* V2MoCrN4 (P-6m2): GGA-PBEsol unit-cell volume (8 atoms) 69.18 Å³, volume per atom 8.647 Å³
* La8CoO (P-3m1): r²SCAN unit cell volume 647.8 Å³, number of formula units Z 2, volume per atom 32.39 Å³
* ordered Mg0.2Hg0.8Se0.2Te0.8 (Imm2): PET-OMat-S (machine-learned potential) unit-cell volume 703.2 Å³, number of atoms in the cell 20
* La4PtNi2Pd (Pmm2): r²SCAN unit cell volume 193.6 Å³, number of atoms in the cell 8, volume per atom 24.20 Å³
* Mg2PbF6 (P-31m): SevenNet-0+D3(BJ) (machine-learned potential) cell volume (Z = 1) 127.0 Å³
* BaInF5 (P212121): r²SCAN unit cell volume 398.7 Å³, number of atoms in the cell 28
* NaLi2Ta3O6 (Cm): r²SCAN volume of the conventional unit cell 242.8 Å³, number of atoms in the cell 24
* ZnSnSbP (Cc): B3LYP cell volume V (Z = 4) 451.0 Å³, volume per atom 28.19 Å³
* InI (P63/mmc): GGA-PBE volume of the conventional unit cell (Z = 2) 215.6 Å³, volume per atom 53.91 Å³
* PtPo7O16 (C2/c): r²SCAN unit cell volume 1355 Å³, number of atoms in the cell 96
* Hf3Zr3TaOs2 (I4mm): r²SCAN volume of the unit cell 356.4 Å³, number of formula units Z 2, volume per atom 19.80 Å³
* Ti5Sn2Si (I4/mcm): r²SCAN cell volume V (32 atoms) 557.1 Å³
* HgPb2Sn2Te5 (Imm2): SevenNet-l3i5 (machine-learned potential) unit-cell volume 664.1 Å³, number of atoms in the cell 20
* orthorhombic SiSe2 (Ibam): r2SCAN+rVV10 unit cell volume 335.8 Å³, number of formula units Z 4
* Bi-V: r2SCAN+rVV10 conventional cell volume 61.12 Å³, number of atoms in the cell 2, volume per atom 30.56 Å³
* Hf5TiC5 (C2/m): r²SCAN unit cell volume 289.7 Å³, number of atoms in the cell 22